F5InNb (Imma) by r2SCAN → computed V(dE_g/dV) 0.94 eV, computed direct-gap volume deformation potential aV 0.86 eV, logarithmic volume derivative of the magnetic moment 0.00